trigonal O6 Ru1 Sr1 Te1 [P312, trigonal] was studied in DFT-r2SCAN, where its energy above hull equals 0.0 meV/atom, its cohesive energy equals 4.76 eV/atom, its density equals 5.37 g/cm³ and its formation energy with spin-orbit coupling equals -1.703 eV/atom.
Within DFT-PBEsol, orthorhombic Si1 Ta1 [Pnma, orthorhombic] (+1% uniaxial strain along [001]) is found to have a lowest optical phonon at the zone centre (negative if imaginary) of 95.96 cm⁻¹.
Within DFT-r2SCAN, orthorhombic Ag5 F2 O4 Se1 [Amm2, orthorhombic] is found to have a daylight through a 10 nm film of 92 %, a width of hyperbolic range of 0.48 eV and a mean interband ε2 from 800 to 2500 nm of 1.7.
InSn [Cmmm] was studied in DFT-r2SCAN, where its states at the Fermi level per eV per atom of its element (In 5s) equals 0.14, its states at the Fermi level per eV per atom of its element (In 5p) equals 0.28, its states at the Fermi level per eV per atom of its element (Sn 5s) equals 0.081 and its states at the Fermi level per eV per atom of its element (Sn 5p) equals 0.44.